DFT results

Within r²SCAN+rVV10, K₃CaY₃Te₇ in R3m, rhombohedral is found to have a total magnetic moment of 0.00 μB/formula unit.
Pt2Bi3Sb in P21 was studied in r²SCAN+rVV10, where its magnetic moment equals 0.00 μB/formula unit.
Within r2SCAN, SrBi7Te2 in R-3m is found to have a magnetic moment per formula unit of 0.42 μB.
Pt₄CuBe₂ in I4/mmm, tetragonal was studied in r2SCAN, where its magnetic moment equals 0.00 μB/formula unit.
Within PBE, TiTaFe6 in P63/mmc (remark: another spin order may be lower) is found to have a total spin moment per formula unit of 10.71 μB.
SrLa6Zr7N14 in R-3 was studied in r2SCAN, where its total magnetic moment per formula unit equals 0.00 Bohr magnetons.
B₂As₄O₉ in P6₃, hexagonal was studied in r²SCAN+rVV10, where its net moment per formula unit equals 0.00 μB.
BaCu₂Si₂ in I4/mmm, tetragonal was studied in r2SCAN, where its net magnetic moment equals 0.00 μB/formula unit.